| Crystal | Symmetry | Case | Functional | Remark | Result |
|---|---|---|---|---|---|
| Hf6Fe5Cu | Immm | - | PBEsol+DMFT at 600 K with a fixed double counting, paramagnetic | - | paramagnetic DMFT band gap 0.0 eV; mass enhancement m*/m from DFT+DMFT 1.24; γ$_{DMFT}$ per f.u. 14.4 mJ/(mol K²); instantaneous local moment from dynamical mean-field theory 1.68 Bohr magnetons; long-time local moment from DMFT 0.22 Bohr magnetons |
| tau1-Fe$_{3}$Al$_{3}$Si$_{2}$ | - | - | PBEsol+DMFT at 600 K with a fixed double counting, paramagnetic | - | paramagnetic DMFT band gap 0.0 eV; mass enhancement m*/m from DFT+DMFT 1.83; γ$_{DMFT}$ per f.u. 29.7 mJ/(mol K²); largest equal-time local moment ⟨m_z²⟩^(1/2) from dynamical mean-field theory (DMFT) 1.78 Bohr magnetons; largest long-lived local moment of the paramagnet along a single axis from dynamical mean-field theory 0.72 Bohr magnetons |
| NbFeB$_{2}$ | Pnma, no. 62 | double counting: fixed, bands: pbesol, kelvin: 300 | PBEsol+DMFT at 300 K with a fixed double counting, paramagnetic | - | paramagnetic DMFT band gap 0.0 eV; mass enhancement m*/m from DFT+DMFT 2.48; γ$_{DMFT}$ per f.u. 24.3 mJ/(mol K²); largest long-lived local moment of the paramagnet along a single axis from dynamical mean-field theory 0.66 Bohr magnetons; largest equal-time local moment ⟨m_z²⟩^(1/2) from dynamical mean-field theory (DMFT) 1.88 Bohr magnetons |
| YNi$_{4}$Cu$_{8}$ | I4/mmm, no. 139 | - | PBEsol+DMFT at 600 K with a fixed double counting, paramagnetic | - | paramagnetic DMFT band gap 0.0 eV; mass enhancement m*/m from DFT+DMFT 1.31; γ$_{DMFT}$ per f.u. 17.3 mJ/(mol K²); largest equal-time local moment ⟨m_z²⟩^(1/2) from dynamical mean-field theory (DMFT) 0.98 Bohr magnetons; largest long-lived local moment of the paramagnet along a single axis from dynamical mean-field theory 0.10 Bohr magnetons |
| TiTaNb$_{4}$Mn$_{9}$Sn$_{5}$ | I-4, no. 82 | double counting: fixed, bands: r2scan, kelvin: 600 | r²SCAN+DMFT at 600 K with a fixed double counting, paramagnetic | - | paramagnetic DMFT band gap 0.0 eV; largest long-lived local moment of the paramagnet along a single axis from dynamical mean-field theory 0.98 Bohr magnetons; largest equal-time local moment ⟨m_z²⟩^(1/2) from dynamical mean-field theory (DMFT) 2.26 Bohr magnetons |
| KSrNbVO$_{6}$ | Fddd, no. 70 | double counting: following, bands: pbesol, kelvin: 600 | PBEsol+DMFT at 600 K, paramagnetic | - | paramagnetic DMFT band gap 0.0 eV; mass enhancement m*/m from DFT+DMFT 1.80; γ$_{DMFT}$ per f.u. 11.3 mJ/(mol K²); largest long-lived local moment of the paramagnet along a single axis from dynamical mean-field theory 0.60 Bohr magnetons; largest equal-time local moment ⟨m_z²⟩^(1/2) from dynamical mean-field theory (DMFT) 1.58 Bohr magnetons |
| Nb$_{5}$Co$_{3}$ | Im-3m, no. 229 | double counting: fixed, bands: pbesol, kelvin: 600 | PBEsol+DMFT at 600 K with a fixed double counting, paramagnetic | - | paramagnetic DMFT band gap 0.0 eV; mass enhancement m*/m from DFT+DMFT 2.27; γ$_{DMFT}$ per f.u. 66.2 mJ/(mol K²); largest long-lived local moment of the paramagnet along a single axis from dynamical mean-field theory 0.86 Bohr magnetons; largest equal-time local moment ⟨m_z²⟩^(1/2) from dynamical mean-field theory (DMFT) 1.75 Bohr magnetons |
| Mn$_{3}$Fe$_{2}$Si$_{3}$ | P6$_{3}$/mcm, no. 193 | - | PBEsol+DMFT at 600 K with a fixed double counting, paramagnetic | - | paramagnetic DMFT band gap 0.0 eV; largest equal-time local moment ⟨m_z²⟩^(1/2) from dynamical mean-field theory (DMFT) 2.90 Bohr magnetons; largest long-lived local moment of the paramagnet along a single axis from dynamical mean-field theory 2.40 Bohr magnetons |
| Ti$_{2}$Ge$_{3}$ | Cmce, no. 64 | - | PBEsol+DMFT at 600 K with a fixed double counting, paramagnetic | - | paramagnetic DMFT band gap 0.0 eV; mass enhancement m*/m from DFT+DMFT 1.16; γ$_{DMFT}$ per f.u. 7.1 mJ/(mol K²); largest equal-time local moment ⟨m_z²⟩^(1/2) from dynamical mean-field theory (DMFT) 1.65 Bohr magnetons; largest long-lived local moment of the paramagnet along a single axis from dynamical mean-field theory 0.16 Bohr magnetons |
| Fe$_{8}$Co | I4/mmm, no. 139 | - | r²SCAN+DMFT at 600 K with a fixed double counting, paramagnetic | - | paramagnetic DMFT band gap 0.0 eV; largest equal-time local moment ⟨m_z²⟩^(1/2) from dynamical mean-field theory (DMFT) 2.41 Bohr magnetons; largest long-lived local moment of the paramagnet along a single axis from dynamical mean-field theory 1.92 Bohr magnetons |
| HoMn$_{12}$ | I-4m2, no. 119 | - | PBEsol+DMFT at 600 K with a fixed double counting, paramagnetic | 4f levels left out; 4f moments left out | paramagnetic DMFT band gap 0.0 eV; largest equal-time local moment ⟨m_z²⟩^(1/2) from dynamical mean-field theory (DMFT) 3.68 Bohr magnetons; largest long-lived local moment of the paramagnet along a single axis from dynamical mean-field theory 3.51 Bohr magnetons |
| Co3Cu5 | R-3m | double counting: fixed, bands: r2scan, kelvin: 600 | r²SCAN+DMFT at 600 K with a fixed double counting, paramagnetic | - | paramagnetic DMFT band gap 0.0 eV; largest long-lived local moment of the paramagnet along a single axis from dynamical mean-field theory 0.74 Bohr magnetons; largest equal-time local moment ⟨m_z²⟩^(1/2) from dynamical mean-field theory (DMFT) 1.54 Bohr magnetons |
| V$_{6}$PS | Pm-3, no. 200 | double counting: fixed, bands: pbesol, kelvin: 600 | PBEsol+DMFT at 600 K with a fixed double counting, paramagnetic | - | paramagnetic DMFT band gap 0.0 eV; mass enhancement m*/m from DFT+DMFT 1.20; γ$_{DMFT}$ per f.u. 11.4 mJ/(mol K²); largest long-lived local moment of the paramagnet along a single axis from dynamical mean-field theory 0.10 Bohr magnetons; largest equal-time local moment ⟨m_z²⟩^(1/2) from dynamical mean-field theory (DMFT) 1.83 Bohr magnetons |
| Y$_{2}$Fe$_{2}$GaGe$_{2}$Si | Amm2, no. 38 | u: 6.1, j: 0.75, double counting: fixed, bands: r2scan, kelvin: 550 | r²SCAN+DMFT at 550 K with U = 6.1 eV, J = 0.75 eV and a fixed double counting, paramagnetic | - | paramagnetic DMFT band gap 0.0 eV; largest long-lived local moment of the paramagnet along a single axis from dynamical mean-field theory 0.96 Bohr magnetons; largest equal-time local moment ⟨m_z²⟩^(1/2) from dynamical mean-field theory (DMFT) 1.94 Bohr magnetons |
| dhcp iron monohydride | P6$_{3}$/mmc, no. 194 | double counting: fixed, bands: r2scan, kelvin: 600 | r²SCAN+DMFT at 600 K with a fixed double counting, paramagnetic | - | paramagnetic DMFT band gap 0.0 eV; largest long-lived local moment of the paramagnet along a single axis from dynamical mean-field theory 1.30 Bohr magnetons; largest equal-time local moment ⟨m_z²⟩^(1/2) from dynamical mean-field theory (DMFT) 2.13 Bohr magnetons |
| CaLuMn$_{4}$Si$_{4}$ | P4/mmm, no. 123 | double counting: fixed, kelvin: 600 | r²SCAN+DMFT at 600 K with a fixed double counting, paramagnetic | - | paramagnetic DMFT band gap 0.0 eV; largest equal-time local moment ⟨m_z²⟩^(1/2) from dynamical mean-field theory (DMFT) 2.74 Bohr magnetons |